First-principles data

At the hybrid DFT (HSE06) level, Ti6GaSi (Pm-3) shows a lowest optical phonon at the zone centre (negative if imaginary) of 95.78 cm⁻¹. According to AM05, Cd₃HgTe₄ (R3m) has a lowest optical phonon at the zone centre (negative if imaginary) of 23.34 cm⁻¹. According to DFT-PBEsol, CsAgC₂ (P4/mmm) has a lowest optical phonon at the zone centre (negative if imaginary) of 28.99 cm⁻¹. According to PET-OMat-S (machine-learned potential), Sc₂Al₂BiSb (I4mm) has a lowest optical phonon at the zone centre (negative if imaginary) of 59.76 cm⁻¹.